{"formula": "GaAgS2", "sg": "#26", "xc": "r2SCAN meta-GGA", "unit cell volume (8 atoms) [Å³]": 172.2, "volume per atom [Å³]": 21.52}
{"formula": "NiCeGe", "sg": "#216", "xc": "r2SCAN meta-GGA", "unit cell volume [Å³]": 237.6, "number of formula units Z": 4}
{"formula": "KRbP2F8", "sg": "#5", "xc": "BEEF-vdW", "unit cell volume [Å³]": 451.7, "number of formula units Z": 2}
{"formula": "YSc3Pd8Cu4", "sg": "Immm", "xc": "r2SCAN meta-GGA", "unit cell volume (Z = 2) [Å³]": 501.1, "volume per atom [Å³]": 15.66}